Computed values

At the r2SCAN level, CuTbAs<sub>2</sub> in P4/nmm shows an absorption of a small sphere in water (400 to 700 nm) of 16 μm²/μm³ and an absorption of a small sphere in water (700 to 1350 nm) of 6.2 μm²/μm³.
According to PBEsol, Ti3Ir2NiSi3 in P-62m has a volume of 13.6 Å³/atom.
At the r2SCAN+rVV10 level, ThBaAs<sub>2</sub> in R-3m shows a mean Bader basin volume (Ba) of 28.4 Å³, a mean Bader basin volume (Th) of 23.8 Å³ and a mean Bader basin volume (As) of 37.2 Å³.
According to r2SCAN+rVV10, C44H30N4 in P-1 has a distance to the next valence band of 0.36 eV.
According to r2SCAN, ilmenite-type ZnSiO<sub>3</sub> has a mean Bader charge (Zn) of 1.39 e, a mean Bader charge (Si) of 3.32 e and a mean Bader charge (O) of -1.57 e.
At the r2SCAN+rVV10 level, Ba3Mo2O7 in I4/mmm shows a formation energy of -2.76 eV/atom.
At the r2SCAN+rVV10 level, the (211) Sn<sub>3</sub>Bi<sub>2</sub>Se<sub>3</sub> surface in Pm-3m (remark: perhaps lowered by a distortion) shows a surface energy of 0.34 J/m2.
At the r2SCAN+rVV10 level, LiKCs<sub>2</sub>Te<sub>2</sub> in Ibam shows a calculated least direct gap of 2.72 eV and a calculated band gap with spin-orbit coupling of 2.42 eV.
At the r2SCAN level, VAl<sub>2</sub>S<sub>4</sub> in C2/m shows a quadrupole coupling size (V) of 1.59 MHz and a highest NQR line (V) of 0.324 MHz.
At the r2SCAN+U and HSE06 level, MgFeV(P2O7)2 in P1 (remark: signs depend on the cell's orientation) shows a piezoelectric strain coefficient (d21) of -0.2 pC/N, a piezoelectric strain coefficient (d22) of -2.0 pC/N, a piezoelectric strain coefficient (d23) of -2.4 pC/N, a piezoelectric strain coefficient (d24) of 0.6 pC/N, a piezoelectric strain coefficient (d25) of 0.6 pC/N and a piezoelectric strain coefficient (d26) of -3.5 pC/N.
At the r2SCAN level, InAuLa in P-62m shows a plasma energy (a) of 2.1 eV and a plasma energy (c) of 3.7 eV.
According to r2SCAN, SnRu<sub>2</sub>Sc<sub>3</sub> in P4/mmm has a mean Bader charge (Sc) of 1.47 e, a mean Bader charge (Ru) of -1.67 e and a mean Bader charge (Sn) of -1.07 e.
At the BEEF-vdW level, InY<sub>3</sub>O in Pm-3m (remark: without LO-TO splitting) shows a highest zone-center phonon frequency of 372 cm-1.
At the r2SCAN+rVV10 level, Ca<sub>4</sub>As<sub>2</sub>Te in Fd-3m (at 300 K) shows a frequency below which heat is carried in 100 nm grains (50%) of 62 cm-1 and a frequency below which heat is carried in 100 nm grains (90%) of 118 cm-1.
At the r2SCAN level, Sn<sub>2</sub>ZrO<sub>6</sub> in P4<sub>2</sub>/mnm shows a calculated least direct gap of 3.18 eV.
According to r2SCAN, Pb<sub>2</sub>Mg<sub>2</sub>Rb<sub>3</sub>Cs in Pm has a volume of 45.5 Å³/atom.
According to r2SCAN with HSE06 band edges, Mg on Sc's site in ScGeSbO6 in P42nm (remark: further charges may be stable) has a zero phonon line (electron capture at charge 0) of 2.97 eV, a relaxation energy (electron capture at charge 0) of 1.19 eV, a mean phonon energy (electron capture at charge 0) of 58 meV, a lower bound on the Huang Rhys factor (electron capture at charge 0) of 20.5, a classical barrier to nonradiative capture (electron capture at charge 0) of 0.67 eV and an emission peak if radiative (electron capture at charge 0) of 1.78 eV.
According to HISS, GaCuSr<sub>2</sub> in R3m has a volume of 34.6 Å³/atom.
According to SCAN, AuLiKAs in R3m (on the lattice of KLiTlAs) has a density of states within about 0.2 eV of the Fermi level of 0.155 states/eV per atom and a mean Fermi velocity of 4.635 10⁵ m/s.
According to PBEsol, Pt3Pd7 in C2/m has a density of states within about 0.2 eV of the Fermi level of 1.880 states/eV per atom, a shear modulus (Hill average) of 60.11 GPa, a Young's modulus (Hill average) of 165.9 GPa, a Poisson's ratio (Hill average) of 0.380, a longitudinal speed of sound in a polycrystal of 4.540 km/s and a transverse speed of sound in a polycrystal of 1.997 km/s.
At the LDA level, α-WP<sub>2</sub> (+1.5% uniaxial strain along [100]) shows a density of states within about 0.2 eV of the Fermi level of 0.306 states/eV per atom.
According to r2SCAN+SOC, WMo5 in Cmmm has a density of states within about 0.2 eV of the Fermi level of 0.543 states/eV per atom.
At the HSE06 level, the F<sub>O</sub>–V<sub>Be</sub> pair in wurtzite BeO shows a binding energy (positive if they attract) (F_O(+1) + v_Be(+1) → F_O–v_Be(+2)) of 0.25 eV, a binding energy (positive if they attract) (F_O(+1) + v_Be(0) → F_O–v_Be(+1)) of 1.23 eV, a binding energy (positive if they attract) (F_O(+1) + v_Be(-1) → F_O–v_Be(0)) of 1.84 eV, a binding energy (positive if they attract) (F_O(+1) + v_Be(-2) → F_O–v_Be(-1)) of 2.44 eV and a binding energy (positive if they attract) (F_O(-1) + v_Be(-2) → F_O–v_Be(-3)) of -0.19 eV.
According to r2SCAN+U, RuTi<sub>2</sub>InO<sub>5</sub> in Pmma has a volume of 13.4 Å³/atom.